Calculated properties

1. GeHfO<sub>6</sub>Sr<sub>2</sub> (1 1 0) surface in I4/m, no. 87: r2SCAN surface formation energy 1.30 J/m2
2. GaMg<sub>6</sub>Sn<sub>2</sub> (10-11) surface in P-62m, no. 189: r2SCAN surface formation energy 0.71 J/m2